HSE06 run on monoclinic lithium metaborate finished: electronic permittivity = 2.46, refractive index = 1.57, birefringence = 0.129, reflectance below the gap = 0.049, electronic polarisability = 2.88 Å³ per formula unit
r2SCAN run on tetragonal ZnBeSe2 (space group P-4m2, No. 115) finished: electronic permittivity = 5.97, ionic permittivity = 2.65, refractive index = 2.44, birefringence = 0.023, reflectance below the gap = 0.176, electronic polarisability = 11.8 Å³ per formula unit
HSE06 run on trigonal MnPtGeO6 (space group P-31c, No. 163) finished: electronic permittivity = 7.96, refractive index = 2.82, birefringence = 0.010, reflectance below the gap = 0.227, electronic polarisability = 14.6 Å³ per formula unit
r2SCAN+U+rVV10 and HSE06 run on Co(O2)F2 (space group P2/c) finished: electronic permittivity = 2.07, ionic permittivity = 1.12, refractive index = 1.44, birefringence = 0.015, reflectance below the gap = 0.032, electronic polarisability = 4.27 Å³ per formula unit
HSE06 run on orthorhombic Mg2GeSiN4 (space group Pmn2_1, No. 31) finished: electronic permittivity = 4.27, refractive index = 2.07, birefringence = 0.092, reflectance below the gap = 0.121, electronic polarisability = 11.1 Å³ per formula unit
HSE06 run on C4H6O7Sr (space group P21) finished: electronic permittivity = 2.40, refractive index = 1.55, birefringence = 0.027, reflectance below the gap = 0.047, electronic polarisability = 13.4 Å³ per formula unit
r2SCAN run on orthorhombic LaWO4Cl (space group Pnma, No. 62) finished: electronic permittivity = 4.05, ionic permittivity = 14.8, refractive index = 2.01, birefringence = 0.040, reflectance below the gap = 0.113, electronic polarisability = 13.5 Å³ per formula unit
HSE06 run on trigonal BiCoSeO6 (space group P-31c, No. 163) finished: electronic permittivity = 5.32, refractive index = 2.31, birefringence = 0.061, reflectance below the gap = 0.156, electronic polarisability = 14.7 Å³ per formula unit
HSE06 run on monoclinic Al3BN4 (space group Cm, No. 8) finished: electronic permittivity = 4.38, refractive index = 2.09, birefringence = 0.032, reflectance below the gap = 0.125, electronic polarisability = 9.39 Å³ per formula unit
r2SCAN+U and HSE06 run on BiCrAsO6 (space group C2) finished: electronic permittivity = 5.52, ionic permittivity = 27.8, refractive index = 2.35, birefringence = 0.188, reflectance below the gap = 0.162, electronic polarisability = 15.3 Å³ per formula unit